La3CuAl3Sn2 [P-62m, no. 189] was studied in r²SCAN, where its volume of the unit cell (9 atoms) equals 224.5 Å³.
LiLa2TcO6 [P21/c] was studied in r²SCAN, where its volume of the unit cell equals 247.8 Å³, its number of atoms in the cell equals 20 and its volume per atom equals 12.39 Å³.
Within OFR2, CoPdS2 [P-6m2, no. 187] is found to have a volume of the unit cell (4 atoms) of 60.45 Å³ and a volume per atom of 15.11 Å³.
AlBAs2 [P-4m2] was studied in GGA-PBE, where its volume of the unit cell equals 74.20 Å³, its number of atoms in the cell equals 4 and its volume per atom equals 18.55 Å³.
Within GGA-PBEsol, PbF2 [P42/mnm] is found to have a volume of the unit cell (Z = 2) of 121.7 Å³.
La5Ta2O12 [C2/m, no. 12] was studied in r²SCAN, where its volume of the unit cell equals 594.3 Å³ and its number of atoms in the cell equals 38.
Within r²SCAN, GdMg11Si12O35N [Pm, no. 6] is found to have a volume of the unit cell of 500.4 Å³ and a number of atoms in the cell of 60.
Within r²SCAN+rVV10, Zr2Pt2Se5Te3 [Pm, no. 6] is found to have a volume of the unit cell of 302.9 Å³ and a number of formula units Z of 1.
Within MACE-MPA-0 (machine-learned potential), LiCd [P4/mmm, no. 123] (remark: doubtful) is found to have a volume of the unit cell (2 atoms) of 36.71 Å³.
Within r²SCAN, Ce3Nb2Si3 [P63/mcm, no. 193] is found to have a volume of the unit cell of 326.1 Å³, a number of atoms in the cell of 16 and a volume per atom of 20.38 Å³.
Within r²SCAN+rVV10, TlAu3O6 [C2/m, no. 12] is found to have a volume of the unit cell (20 atoms) of 281.5 Å³.
Within DFT-LDA, Nb [Im-3m] is found to have a volume of the unit cell of 34.06 Å³ and a number of atoms in the cell of 2.
Within DFT-LDA, Zn4P2IBr [I-4, no. 82] is found to have a volume of the unit cell of 370.2 Å³ and a number of atoms in the cell of 16.
MnFe3Pt2Ni2 [Pmmm, no. 47] was studied in r²SCAN+rVV10, where its volume of the unit cell equals 102.7 Å³ and its number of formula units Z equals 1.
Tl2Ba3O6 [I4/mmm, no. 139] was studied in r²SCAN, where its volume of the unit cell equals 405.7 Å³ and its number of atoms in the cell equals 22.
Within EAM (force field), Fe2PdPt [I-4m2] is found to have a volume of the unit cell of 103.4 Å³, a number of formula units Z of 2 and a volume per atom of 12.93 Å³.